Simulation summary

## Mg2Zn5STe6 in #8
PET-MAD-S 1.6 (machine-learned potential) results
unit cell volume (Z = 2): 795.8 Å³

## Mg2BN2Cl in C2/c
r²SCAN results
unit cell volume (24 atoms): 356.6 Å³

## FeF3 in P4332
r²SCAN+U results
unit cell volume: 239.2 Å³
number of atoms in the cell: 16

## LiBO2 in #29
r²SCAN results
unit cell volume: 228.8 Å³
number of formula units Z: 8